## ordered RhGa₀.₅Al₀.₅ (Fm-3m)
DFT-r2SCAN results
nearest-neighbour Rh–Al distance: 2.59 Å
nearest-neighbour Rh–Ga distance: 2.59 Å

## Ba2Zr2Si3O12 (P213)
DFT-r2SCAN results
nearest-neighbour Si–O distance: 1.61 Å
nearest-neighbour Zr–O distance: 2.04 Å
nearest-neighbour Ba–O distance: 2.82 Å

## AuSn₂S (R-3m)
DFT-r2SCAN results
nearest-neighbour Au–Sn distance: 2.84 Å
nearest-neighbour Sn–S distance: 2.86 Å

## Ta2PtGa3 (P63/mmc)
DFT-r2SCAN results
first-neighbor distance r(Ga–Ga): 2.47 Å
nearest-neighbour Pt–Ga distance: 2.53 Å
first-neighbor distance r(Ta–Ta): 2.85 Å

## C8H5F (P21)
r2SCAN+rVV10 results
nearest-neighbour C–H distance: 1.06 Å
first-neighbor distance r(C–C): 1.21 Å
nearest-neighbour C–F distance: 1.35 Å

## PdPt6Cu (P4/mmm)
DFT-r2SCAN results
nearest-neighbour Pt–Cu distance: 2.72 Å
first-neighbor distance r(Pt–Pt): 2.72 Å
nearest-neighbour Pd–Pt distance: 2.75 Å

## CuInGa₄Te₈ (P-42m)
r2SCAN+rVV10 results
nearest-neighbour Cu–Te distance: 2.57 Å
nearest-neighbour Ga–Te distance: 2.61 Å
nearest-neighbour In–Te distance: 2.80 Å

## C₈H₁₂O₃ (P-1)
r2SCAN+rVV10 results
nearest-neighbour H–O distance: 0.98 Å
nearest-neighbour C–H distance: 1.08 Å
nearest-neighbour C–O distance: 1.22 Å

## Rh₄SiAs₃ (Pm)
DFT-r2SCAN results
nearest-neighbour Rh–Si distance: 2.36 Å
nearest-neighbour Rh–As distance: 2.43 Å

## MgRhCuSn (F-43m)
DFT-r2SCAN results
nearest-neighbour Mg–Cu distance: 2.73 Å
nearest-neighbour Mg–Rh distance: 2.73 Å
nearest-neighbour Rh–Sn distance: 2.73 Å

## P₁₅H (P-1)
r2SCAN+rVV10 results
nearest-neighbour P–H distance: 1.43 Å
first-neighbor distance r(P–P): 2.18 Å

## MgTiF₆ (Fm-3m)
DFT-r2SCAN results
nearest-neighbour Ti–F distance: 1.87 Å
nearest-neighbour Mg–F distance: 1.98 Å

## Cs5RbBi2 (P-6m2)
r2SCAN+rVV10 results
nearest-neighbour Cs–Bi distance: 3.79 Å
nearest-neighbour Rb–Bi distance: 3.79 Å
first-neighbor distance r(Cs–Cs): 3.91 Å

## Sr11Ru4O24 (I41/a)
DFT-r2SCAN results
nearest-neighbour Ru–O distance: 1.86 Å
nearest-neighbour Sr–O distance: 2.37 Å

## C₁₇H₁₂Br₂S₅ (P-1)
r2SCAN+rVV10 results
nearest-neighbour C–H distance: 1.08 Å
first-neighbor distance r(C–C): 1.37 Å
nearest-neighbour C–S distance: 1.65 Å
nearest-neighbour C–Br distance: 1.90 Å

## NbNi₂Zn (Pmmn)
DFT-r2SCAN results
nearest-neighbour Ni–Zn distance: 2.50 Å
nearest-neighbour Nb–Ni distance: 2.54 Å